formula  symmetry  method  remark  result
orthorhombic Bi₁₂FeO₂₀  I222, orthorhombic  r2SCAN+U  -  principal component of the electric field gradient at the iron site 1.66 ×10²¹ V/m²; EFG asymmetry (Fe) 0.36
amorphous Al₁₃.₄B₉.₃Si₈.₂Ge₆.₃O₆₂.₉  -  r2SCAN+rVV10  a learned potential made the glass  gravimetric density 2.702 g/cc; Young's modulus 60.483 GPa; average cation coordination number 3.889; average distance between bonded atoms 1.664 Å; energy of formation ΔEf -2.668 eV atom⁻¹